Calculations on PuHo2Cs2Se6 (space group C2/m) with r²SCAN+rVV10 yield a field gradient Vzz (Cs) of -11.7 ×10²¹ V/m², a field gradient's asymmetry (Cs) of 0.05, a quadrupole coupling size (Cs) of 0.971 MHz and a highest NQR line (Cs) of 0.208 MHz. Calculations on holes in GaZn2PN4 (space group I-4) with r²SCAN with spin–orbit coupling yield a Seebeck coefficient at 300 K (doping 1e+18 per cm³) of 626 μV/K, a Seebeck coefficient at 300 K (doping 1e+19 per cm³) of 429 μV/K, a Seebeck coefficient at 300 K (doping 1e+20 per cm³) of 238 μV/K and a Seebeck coefficient at 300 K (doping 1e+21 per cm³) of 91 μV/K. Calculations on AlB4N5 (space group I-4) (+1.5% (001) biaxial strain) with rSCAN yield an energy relative to the unstrained cell of 6.183 meV/atom and a mean in-plane stress, positive in tension of 9.945 GPa. Calculations on L10 iron platinum (space group P4/mmm) (+3% [100] uniaxial strain, lateral dimensions fixed) with PBEsol yield a lowest optical phonon at the zone centre (negative if imaginary) of 156.5 cm⁻¹. Calculations on Sc3SiS2 (space group Immm) with phonons alone in r²SCAN, at 300 K yield a mean free path of electrons at 300 K in r2SCAN, with any correction for spin-orbit coupling of 11.1 nm and a phonon-limited resistivity at 300 K in r2SCAN, with any correction for spin-orbit coupling of 17.29 μΩ cm. With r2SCAN, we obtain for Ni2CeP2 (space group I4/mmm) a mean Bader charge (Ce) of 1.54 e, a mean Bader charge (Ni) of 0.02 e and a mean Bader charge (P) of -0.78 e. Calculations on Bi3KO4Br2 (space group Amm2) with r²SCAN shifted to the HSE06 gap with spin–orbit coupling yield an onset of direct absorption at 1 per μm of 3.30 eV, a calculated onset above band gap of 0.47 eV, an onset of direct absorption at 10 per μm of 3.60 eV, a direct absorption at 589 nm of 0.00 per μm and an efficiency of an ideal solar cell 0.5 μm thick by direct absorption of 1.9 %. Calculations on Zr replacing Y (Zr_Y) in T-yttrium tantalate with r²SCAN with HSE06 band edges yield a transition level above valence band (+1/0) of 5.20 eV and a transition level below conduction band (+1/0) of 0.85 eV. With r²SCAN+U, we obtain for TiZr2NaF11 (space group C2/m) a quadrupole coupling size (Zr) of 30.7 MHz, a highest NQR line (Zr) of 8.75 MHz, a field gradient Vzz (Ti) of -5.70 ×10²¹ V/m², a field gradient's asymmetry (Ti) of 0.06, a quadrupole coupling size (Ti) of 34.1 MHz and a highest NQR line (Ti) of 7.30 MHz. Calculations on wolframite indium tantalate (calculated at 600 K) with r2SCAN yield a cubic forces at classical thermal displacements percent of harmonic of 20, a four phonon percent of heat carrying phonons scattering of 8 and a tunnelling percent of conductivity of 9. Calculations on AgTiF5 (space group Immm) with r2SCAN yield an electron mass (along a) of 1.9 m_e and an electron mass (along b) of 2.3 m_e. With r²SCAN+U, we obtain for manganese(II) orthosilicate (space group Pnma) a density of 4.12 g/cm³. When it is measured, the density is 4.1 g/cm³ (tephroite).